First-principles data

BEEF-vdW gives Ba2SnPbRh2Ge4 (Amm2) a conventional cell volume of 488.0 Å³, a number of formula units Z of 2 and a volume per atom of 24.40 Å³.

r2SCAN predicts that Fe2SiO4 (Fddd) has a cell volume V of 604.2 Å³ and a number of atoms in the cell of 56.

PET-OMat-S (machine-learned potential) gives cobalt platinum silicide (CoPt2Si6) (I4/mmm) a cell volume (Z = 2) of 271.1 Å³ and a volume per atom of 15.06 Å³.

BEEF-vdW predicts that YGaO2S (P4mm) has a volume of the unit cell of 79.85 Å³ and a number of atoms in the cell of 5.

PET-MAD-S 1.6 (machine-learned potential) predicts that the Mg-Pt-Ag compound MgPt5Ag2 (I4/mmm) has a conventional cell volume of 252.2 Å³, a number of formula units Z of 2 and a volume per atom of 15.76 Å³.

r2SCAN gives the Sc-Fe-Ga compound ScFeGa3 (Pm-3m) a unit-cell volume of 233.4 Å³ and a number of formula units Z of 3.

r2SCAN gives Sr3Te2O9 (P63/mmc) a unit-cell volume of 387.8 Å³, a number of atoms in the cell of 28 and a volume per atom of 13.85 Å³.

r2SCAN gives Mg3CuIn (C2/m) a volume of the conventional unit cell of 405.2 Å³ and a number of atoms in the cell of 20.

r2SCAN predicts that the Rh-Au-Zn compound Rh2AuZn9 (P4/mmm) has a unit cell volume of 167.0 Å³ and a number of formula units Z of 1.

HSE06 predicts that potassium strontium titanium oxide (KSrTi2O6) (P4/mmm) has a volume of the unit cell (Z = 1) of 119.0 Å³ and a volume per atom of 11.90 Å³.

r2SCAN predicts that the Ti-Ir-Al compound Ti2Ir3Al (P-3m1) has a conventional cell volume of 87.36 Å³, a number of atoms in the cell of 6 and a volume per atom of 14.56 Å³.

PBEsol predicts that In4AlP2Sb3 (Cm) has a cell volume of 587.8 Å³ and a number of atoms in the cell of 20.